Simulation summary

Zn3CdHg4Te8 (No. 8) / DFT-HSE06 (remark: doubtful: it includes the strain energy of another functional's geometry) / energy of mixing from CdHgTe2 and ZnHgTe2 in the P3m1 structure 1.389 meV/atom